Simulation summary

| compound | symmetry | functional | result |
|---|---|---|---|
| monoclinic Th₄GeTe₄ | C2/m, No. 12 | r2SCAN+rVV10 | average Th Bader charge 1.73 e; average Ge Bader charge -2.09 e; average Te Bader charge -1.21 e |
| BaLaPt | P-3m1 | r2SCAN+rVV10 | average Ba Bader charge 0.89 e; average La Bader charge 1.25 e; average Pt Bader charge -2.14 e |
| Mg2IBr3 | P-3m1 | r2SCAN+rVV10 | average Mg Bader charge 1.70 e; average I Bader charge -0.81 e; average Br Bader charge -0.87 e |
| orthorhombic GaIn₅Ca₆ | Cmmm, No. 65 | DFT-r2SCAN | average Ca Bader charge 1.31 e; average In Bader charge -1.29 e; average Ga Bader charge -1.38 e |
| hexagonal Pt₂CaBa | P-6m2, No. 187 | DFT-r2SCAN | average Ba Bader charge 1.18 e; average Ca Bader charge 1.39 e; average Pt Bader charge -1.29 e |
| ZrRh4Si2 | Pnma | DFT-r2SCAN | average Zr Bader charge 1.80 e; average Rh Bader charge -0.85 e; average Si Bader charge 0.79 e |
| tetragonal W₂V₂TaSi₁₀ | I4/mmm, No. 139 | DFT-r2SCAN | average Ta Bader charge 0.92 e; average V Bader charge 0.89 e; average W Bader charge 0.13 e; average Si Bader charge -0.30 e |
| orthorhombic potassium hydrogen cyanamide | P2₁2₁2₁, No. 19 | r2SCAN+rVV10 | average K Bader charge 0.86 e; average C Bader charge 1.69 e; average N Bader charge -1.50 e; average H Bader charge 0.45 e |
| monoclinic Ca₆Sb₂AsP | P2₁/c, No. 14 | r2SCAN+rVV10 | average Ca Bader charge 1.42 e; average Sb Bader charge -2.11 e; average As Bader charge -2.12 e; average P Bader charge -2.15 e |
| orthorhombic ScMnBa₂Te₅ | Cmc2₁, No. 36 | r2SCAN+rVV10 | average Ba Bader charge 1.40 e; average Mn Bader charge 0.89 e; average Sc Bader charge 1.70 e; average Te Bader charge -1.08 e |
| monoclinic Ga₆IrCa₂ | C2/m, No. 12 | DFT-r2SCAN | average Ca Bader charge 1.36 e; average Ir Bader charge -1.42 e; average Ga Bader charge -0.22 e |
| La2ScCrSe6 | P21/c | DFT-r2SCAN | average La Bader charge 1.88 e; average Sc Bader charge 1.78 e; average Cr Bader charge 1.30 e; average Se Bader charge -1.14 e |
| tetragonal AuNa₂ | I4/mcm, No. 140 | DFT-r2SCAN | average Na Bader charge 0.71 e; average Au Bader charge -1.42 e |
| monoclinic CuZr₂Si₂ | C2/m, No. 12 | DFT-r2SCAN | average Zr Bader charge 1.39 e; average Cu Bader charge -0.64 e; average Si Bader charge -1.07 e |
| monoclinic Cr₅KSe₈ | C2/m, No. 12 | DFT-r2SCAN | average K Bader charge 0.85 e; average Cr Bader charge 1.26 e; average Se Bader charge -0.89 e |
| La5Bi4As | I4/mmm | r2SCAN+rVV10 | average La Bader charge 1.58 e; average Bi Bader charge -1.54 e; average As Bader charge -1.73 e |